First-principles data

We ran BLYP on BiCuOSe (space group No. 129) and found that its volume of the conventional unit cell is 152.9 Å³, its number of atoms in the cell is 8 and its volume per atom is 19.11 Å³.
We ran r2SCAN+U on Fe2P2O7 (space group No. 12) and found that its volume of the conventional unit cell (Z = 2) is 244.6 Å³.
We ran r2SCAN on NaNiSn (space group Cmcm) and found that its volume of the conventional unit cell (Z = 4) is 252.7 Å³.
We ran PBEsol on Sr3Ti2ZrO9 (space group No. 164) and found that its volume of the conventional unit cell (Z = 1) is 188.3 Å³.
We ran r2SCAN on CoSn2Si2 (space group P-3m1) and found that its volume of the conventional unit cell (5 atoms) is 112.2 Å³.
We ran MACE-MPA-0 (machine-learned potential) on Lu2TeH4 (space group No. 166) and found that its volume of the conventional unit cell (hexagonal axes, 21 atoms) is 262.8 Å³.
We ran HSE06 on CsTl4InAl4Ge5O20 (space group No. 81) and found that its volume of the conventional unit cell is 1346 Å³, its number of atoms in the cell is 70 and its volume per atom is 19.23 Å³.
When RbO4I (space group F-43m) is calculated with MACE-MPA-0 (machine-learned potential), the volume of the conventional unit cell is 597.0 Å³ and the number of formula units Z is 4.
When delafossite CuInO2 (space group R-3m) is calculated with PBEsol+U, the volume of the conventional unit cell (hexagonal axes) is 164.5 Å³, the number of atoms in the cell is 12 and the volume per atom is 13.71 Å³.
When 2H-AlN is calculated with r2SCAN, the volume of the conventional unit cell is 41.64 Å³, the number of formula units Z is 2 and the volume per atom is 10.41 Å³.
When CaAlSiN3 (space group No. 9) is calculated with PBE+D3, the volume of the conventional unit cell (24 atoms) is 279.8 Å³ and the volume per atom is 11.66 Å³.
We ran PBEsol on ScWN3 (space group No. 12) and found that its volume of the conventional unit cell (20 atoms) is 253.7 Å³.
When ZrTlAl2 (space group P4/mmm) is calculated with MACE-MPA-0 (machine-learned potential), the volume of the conventional unit cell is 76.55 Å³, the number of atoms in the cell is 4 and the volume per atom is 19.14 Å³.
We ran PBEsol on TiO (space group F-43m) and found that its volume of the conventional unit cell (Z = 4) is 96.67 Å³.
We ran r2SCAN on Sr7P2O4 (space group No. 139) and found that its volume of the conventional unit cell is 632.8 Å³, its number of atoms in the cell is 26 and its volume per atom is 24.34 Å³.
When BeAg2SnO4 (space group No. 82) is calculated with MACE-MPA-0 (machine-learned potential), the volume of the conventional unit cell (16 atoms) is 215.8 Å³ and the volume per atom is 13.48 Å³.
When H4MnS2Cl2 (space group No. 12) is calculated with r2SCAN+D3(BJ), the volume of the conventional unit cell is 294.9 Å³ and the number of atoms in the cell is 18.
When NbP (space group No. 187) is calculated with PBE, the volume of the conventional unit cell (2 atoms) is 32.02 Å³ and the volume per atom is 16.01 Å³.
We ran HSE06 on K5AuO2Te (space group No. 123) and found that its volume of the conventional unit cell is 270.6 Å³ and its number of atoms in the cell is 9.
We ran MACE-MPA-0 (machine-learned potential) on Mn2CrB6 (space group P6/mmm) and found that its volume of the conventional unit cell is 65.90 Å³, its number of formula units Z is 1 and its volume per atom is 7.322 Å³.
When HfZr2VO8 (space group No. 121) is calculated with PET-OMat-S (machine-learned potential), the volume of the conventional unit cell is 269.9 Å³ and the number of formula units Z is 2.
We ran r2SCAN on Hf10Ga3Sb3 (space group No. 189) and found that its volume of the conventional unit cell is 327.4 Å³ and its number of formula units Z is 1.
When RbKS3 (space group Cmc21) is calculated with PET-OMAD-S (machine-learned potential), the volume of the conventional unit cell is 550.3 Å³ and the number of atoms in the cell is 20.
We ran r2SCAN on RbBiP4O12 (space group No. 15) and found that its volume of the conventional unit cell is 987.1 Å³, its number of atoms in the cell is 72 and its volume per atom is 13.71 Å³.